First-principles data

With r²SCAN, we obtain for FeHf8Zn2 [C2/m] a ΔE_hull of 79 meV per atom, a cohesive energy (E_coh) of 5.38 eV per atom, a total density of states (TDOS) at EF of 0.59 per eV per atom, a bare Sommerfeld coefficient of 15.4 mJ/(mol K²), a D_calc of 12.45 g/cm3 and a DFT+SOC formation energy of -0.069 eV per atom. Calculations on δ-Al3Ni2 with r²SCAN yield a ΔE_hull of 0.0 meV per atom, a cohesive energy (E_coh) of 4.66 eV per atom, a total density of states (TDOS) at EF of 0.23 per eV per atom, a bare Sommerfeld coefficient of 2.75 mJ/(mol K²) and a D_calc of 4.87 g/cm3. In the lab, Al3Ni2 (P-3m1) shows a density of 4.76 g/cm³ (hexagonal). Calculations on Pb3Se4Sn [Cmmm] with GGA-PBEsol yield a lowest ω_opt(Γ) (< 0 if imaginary) of 35.66 cm^-1, a mean coefficient of linear thermal expansion at room temperature of 18.64 ppm/K, a Gruneisen gamma at room temperature of 2.089, an isobaric heat capacity at room temperature of 203.20 J/(mol K) and a S(298.15 K) of 394.72 J/(mol K). Calculations on Ge2Ni [Cmce] with r²SCAN yield a ΔE_hull of 89 meV per atom, a cohesive energy (E_coh) of 4.22 eV per atom, a total density of states (TDOS) at EF of 0.37 per eV per atom, a bare Sommerfeld coefficient of 2.58 mJ/(mol K²) and a D_calc of 7.62 g/cm3. Calculations on Ag4IrMg5 [P4/mmm] with r²SCAN yield a ΔE_hull of 2 meV per atom, a cohesive energy (E_coh) of 2.96 eV per atom, a total density of states (TDOS) at EF of 0.29 per eV per atom, a bare Sommerfeld coefficient of 6.9 mJ/(mol K²), a D_calc of 7.16 g/cm3 and a DFT+SOC formation energy of -0.243 eV per atom. With PBEsol+DMFT, we obtain for CV2 [P-3m1] a Sommerfeld constant of 3.117 mJ/(mol K²). Measurements on VC0.5 (alloy, orthorhombic, Pbcn) find a Sommerfeld coefficient of 2.27 mJ/(mol K²). With PBEsol+DMFT, we obtain for Au4Ti3 [I4/mmm] a Sommerfeld constant of 19.726 mJ/(mol K²). With r²SCAN, we obtain for CdIn2Na3O6 [C2/m] a ΔE_hull of 42 meV per atom, a cohesive energy (E_coh) of 3.80 eV per atom, a total density of states (TDOS) at EF of 0.29 per eV per atom, a bare Sommerfeld coefficient of 8.2 mJ/(mol K²) and a D_calc of 5.60 g/cm3. With r²SCAN, we obtain for In3Zr2 [Fdd2] a ΔE_hull of 34 meV per atom, a cohesive energy (E_coh) of 4.10 eV per atom, a total density of states (TDOS) at EF of 0.43 per eV per atom, a bare Sommerfeld coefficient of 5.00 mJ/(mol K²) and a D_calc of 7.86 g/cm3. Calculations on C4H14F2N2O10P2U2 [P-1] with r²SCAN+rVV10 yield a phonon contribution to the entropy (T = 50 K) of 58 J/(mol K), a phonon contribution to the entropy (T = 100 K) of 155 J/(mol K), a phonon contribution to the entropy (T = 200 K) of 335 J/(mol K), a phonon contribution to the entropy (T = 298 K) of 479 J/(mol K), a phonon contribution to the entropy (T = 600 K) of 835 J/(mol K) and a phonon contribution to the entropy (T = 1000 K) of 1177 J/(mol K). With PBEsol+DMFT, we obtain for B2 CoHf (on the lattice of CoIn) a Sommerfeld constant of 7.654 mJ/(mol K²). With PBEsol+DMFT, we obtain for C2CrIn2Zr3 [P3m1] a Sommerfeld constant of 27.584 mJ/(mol K²).